r2SCAN predicts that intermetallic Li$_{2}$MgPb (Fm$\bar{3}$m) has a mass density of 5.27 g/cc, an E$_{compound}$ − E$_{competing}$ phases of 33 meV per atom, an E$_{coh}$ of 2.23 eV atom⁻¹ and a total DOS at the Fermi energy of 0.22 per eV per atom. PBE gives CCl$_{2}$N$_{2}$Sr$_{2}$ (C2/m) a mass density of 3.13 g/cc, an E$_{compound}$ − E$_{competing}$ phases of -26 meV per atom and an E$_{coh}$ of 5.10 eV atom⁻¹. PBE gives lithium scandium nickel germanide (Li$_{3}$Sc$_{3}$Ni$_{2}$Ge$_{3}$) (P3m1) a mass density of 4.94 g/cc, an E$_{compound}$ − E$_{competing}$ phases of 96 meV per atom and an E$_{coh}$ of 3.99 eV atom⁻¹. r2SCAN gives half-Heusler AsCoTi a mass density of 7.00 g/cc, an E$_{compound}$ − E$_{competing}$ phases of -153 meV per atom and an E$_{coh}$ of 4.95 eV atom⁻¹. r2SCAN gives intermetallic EuPdPt$_{2}$ (R$\bar{3}$m) a mass density of 14.29 g/cc, an E$_{coh}$ of 5.24 eV atom⁻¹ and a total DOS at the Fermi energy of 1.29 per eV per atom. r2SCAN predicts that Ge$_{2}$OSr (P6$_{3}$mc) has a mass density of 4.88 g/cc, an E$_{compound}$ − E$_{competing}$ phases of 62 meV per atom and an E$_{coh}$ of 4.52 eV atom⁻¹. r2SCAN predicts that AlBr$_{4}$Cl$_{4}$P (P$\bar{4}$m2) has a mass density of 2.72 g/cc, an E$_{compound}$ − E$_{competing}$ phases of 20 meV per atom and an E$_{coh}$ of 2.71 eV atom⁻¹. r2SCAN predicts that nickel indium germanide (NiInGe) (R$\bar{3}$m) has a mass density of 7.90 g/cc, an E$_{compound}$ − E$_{competing}$ phases of 35 meV per atom, an E$_{coh}$ of 3.80 eV atom⁻¹ and a total DOS at the Fermi energy of 0.34 per eV per atom.